{"compound": "trigonal Th2AsN2", "space_group": "P-3m1", "method": "r2SCAN+rVV10", "remark": "the magnetic order is undecided", "total spin moment [μB/formula unit]": 0.00}
{"compound": "T′-lanthanum copper oxide", "space_group": "I4/mmm", "method": "r2SCAN+U", "net moment [μB/formula unit]": 0.00}
{"compound": "monoclinic V3Rh4Ge", "space_group": "P21", "method": "r2SCAN", "net magnetic moment [μB per formula unit]": 0.00}
{"compound": "triclinic Ti5Ta2C2N6", "space_group": "P1", "method": "r2SCAN", "net magnetic moment [μB/formula unit]": 0.00}
{"compound": "orthorhombic La3AlO6", "space_group": "Cmc21", "method": "r2SCANh", "magnetic moment per formula unit [μB]": 0.00}
{"compound": "rhombohedral MgZnTeSe", "space_group": "R3m", "method": "HSEsol", "net moment per formula unit [μB]": 0.00}
{"compound": "monoclinic Ba2LaAg5Se6", "space_group": "C2/m", "method": "r2SCAN+rVV10", "total magnetic moment per formula unit [μB]": 0.00}
{"compound": "triclinic KSbSe3", "space_group": "P-1", "method": "optB86b-vdW", "magnetic moment [μB per formula unit]": 0.00}